Computed values

[HSE06] Te in P3_121: computed band-gap energy = 0.97 eV [measured: band gap 0.33 eV (hexagonal)]
[HSE06] Na2ScInO4 in P2/m: computed band-gap energy = 4.50 eV